Computed values

compound  space group  method  remark  result
ZrCo3Al2  P4/mmm, #123  PBEsol  without LO-TO splitting  highest-frequency Γ mode without LO–TO splitting 381 1/cm
RbNaBeCl4  P2_1/m, #11  r2SCAN+rVV10  -  modulus of the sodium nuclear quadrupole coupling e²Qq/h 1.11 MHz; highest NQR transition frequency for Na 0.602 MHz; electric field gradient Vzz at Be -0.052 ×10²¹ V/m²; electric field gradient asymmetry η at the beryllium nucleus 0.27; modulus of the beryllium nuclear quadrupole coupling e²Qq/h 0.066 MHz; highest NQR transition frequency for Be 0.034 MHz
Au6GaAl3  P2_1/m, #11  r2SCAN  -  Au 5d PDOS at EF (states/eV/Au atom) 0.060; Ga 4s PDOS at EF (states/eV/Ga atom) 0.11; Ga 4p PDOS at EF (states/eV/Ga atom) 0.30; Al 3p PDOS at EF (states/eV/Al atom) 0.26
Na2Ge3P3  C2/m, #12  r2SCAN  -  E above hull 0.0 meV per atom; energy of cohesion 3.32 eV/atom; density 3.28 g/cm^3